{"formula": "sulvanite-type Cu3TaS4", "sg": "P-43m", "xc": "PET-OMAD-S+D3(BJ) (machine-learned potential)", "unit cell volume [Å³]": 151.0, "number of atoms in the cell": 8}
{"formula": "Fe5 Ge9 Mg2 Mn4", "sg": "Cmm2", "xc": "DFT-r2SCAN", "unit cell volume [Å³]": 570.0, "number of atoms in the cell": 40, "volume per atom [Å³]": 14.25}
{"formula": "Cd1 Pb5 Se1 Te5", "sg": "P3m1", "xc": "GFN1-xTB (tight binding)", "unit cell volume [Å³]": 351.7, "number of formula units Z": 1}
{"formula": "Bi1 Ge2 Sc3 Se4 Te4", "sg": "Pmm2", "xc": "MACE-MPA-0 (machine-learned potential)", "volume of the unit cell (14 atoms) [Å³]": 392.7}
{"formula": "Mg4 S4 Te1 Zn1", "sg": "Imm2", "xc": "GAM", "unit-cell volume (20 atoms) [Å³]": 492.1}
{"formula": "Pt4 Si3 Sr2 Ta1", "sg": "P-4m2", "xc": "DFT-PBEsol", "volume of the conventional unit cell (Z = 1) [Å³]": 186.4}
{"formula": "Al5 Cd1 Fe1", "sg": "Ama2", "xc": "PET-OMat-S (machine-learned potential)", "volume of the conventional unit cell (28 atoms) [Å³]": 449.7, "volume per atom [Å³]": 16.06}
{"formula": "C15 ScCo2", "xc": "r²SCAN+rVV10", "conventional cell volume (Z = 8) [Å³]": 324.5}
{"formula": "Mo1 Nb7", "sg": "P4/mmm", "xc": "GFN1-xTB (tight binding)", "unit cell volume (8 atoms) [Å³]": 148.6, "volume per atom [Å³]": 18.58}
{"formula": "AgAu3Pb", "sg": "C2/c", "xc": "BEEF-vdW", "remark": "doubtful: it relaxed to a cell whose proportions differ from the given one's by over 8%", "unit-cell volume [Å³]": 424.4, "number of formula units Z": 4}
{"formula": "Sr2HfNbO6", "sg": "P4/mmm", "xc": "DFT-r2SCAN", "unit cell volume [Å³]": 135.7, "number of atoms in the cell": 10, "volume per atom [Å³]": 13.57}
{"formula": "Al6 Cu1 Ru3", "sg": "P3m1", "xc": "DFT-r2SCAN", "cell volume [Å³]": 152.7, "number of atoms in the cell": 10, "volume per atom [Å³]": 15.27}
{"formula": "Co1 Ti12 Zn3", "sg": "P4/mmm", "xc": "DFT-r2SCAN", "unit cell volume [Å³]": 254.2, "number of atoms in the cell": 16}
{"formula": "PdCl2", "sg": "C2/c", "xc": "rev-vdW-DF2", "unit cell volume (12 atoms) [Å³]": 281.2}
{"formula": "Ag2 Cl1 F1", "sg": "Cmce", "xc": "DFT-r2SCAN", "conventional cell volume [Å³]": 636.8, "number of formula units Z": 8}
{"formula": "Pt1 Se2 Te2 V1", "sg": "P3m1", "xc": "rev-vdW-DF2", "unit cell volume [Å³]": 140.1, "number of atoms in the cell": 6, "volume per atom [Å³]": 23.35}
{"formula": "Rb2PdF6", "sg": "P63mc", "xc": "DFT-r2SCAN", "conventional cell volume [Å³]": 299.2, "number of formula units Z": 2}
{"formula": "Ti5NbPt2", "sg": "P-4m2", "xc": "DFT-r2SCAN", "volume of the unit cell (8 atoms) [Å³]": 129.1}
{"formula": "Lu2 S1 Se1", "sg": "P4/mmm", "xc": "DFT-PBEsol", "conventional cell volume [Å³]": 80.23, "number of atoms in the cell": 4}
{"formula": "Ga3Al2N3P2", "sg": "R3m", "xc": "DFT-r2SCAN", "unit-cell volume (hexagonal axes) [Å³]": 431.3, "number of atoms in the cell": 30}
{"formula": "CsHg4Cl5", "sg": "I4/mmm", "xc": "DFT-PBE", "unit cell volume (Z = 2) [Å³]": 647.0}
{"formula": "Cs2KI3", "sg": "P-3m1", "xc": "DFT-PBEsol", "unit cell volume [Å³]": 307.2, "number of atoms in the cell": 6}
{"formula": "Ga1 Hf1 Ir1 Mg1", "sg": "F-43m", "xc": "DFT-HSE06", "unit cell volume [Å³]": 258.7, "number of atoms in the cell": 16}
{"formula": "Cu1 Ir1 O4", "sg": "I41md", "xc": "DFT-PBEsol", "cell volume [Å³]": 242.5, "number of atoms in the cell": 24}
{"formula": "Fe3 Zr1", "sg": "P63/mmc", "xc": "DFT-r2SCAN", "unit cell volume (24 atoms) [Å³]": 343.2, "volume per atom [Å³]": 14.30}
{"formula": "I5 La10 Ru4", "sg": "Pm", "xc": "r²SCAN+rVV10", "cell volume V [Å³]": 645.8, "number of formula units Z": 1}
{"formula": "Ba1 Cu1 F4", "sg": "Cmc21", "xc": "SevenNet-0 (machine-learned potential)", "volume of the conventional unit cell [Å³]": 363.3, "number of atoms in the cell": 24, "volume per atom [Å³]": 15.14}
{"formula": "SrCuSF", "sg": "P4/nmm", "xc": "BLYP+D3(BJ)", "cell volume (Z = 2) [Å³]": 134.3}
{"formula": "HP3-SiS2", "xc": "PET-OMat-S+D3(BJ) (machine-learned potential)", "conventional cell volume [Å³]": 256.0, "number of formula units Z": 4}
{"formula": "Pd1 Pt1 Ru2 Si2", "sg": "P-6m2", "xc": "MACE-MPA-0 (machine-learned potential)", "volume of the unit cell [Å³]": 82.35, "number of atoms in the cell": 6}
{"formula": "Hf6 Mo2 Pd3 W1", "sg": "Cmmm", "xc": "SevenNet-l3i5 (machine-learned potential)", "unit-cell volume (24 atoms) [Å³]": 440.3}
{"formula": "Ga1 La7 N4", "sg": "P4/mmm", "xc": "DFT-r2SCAN", "volume of the unit cell [Å³]": 279.0, "number of formula units Z": 1}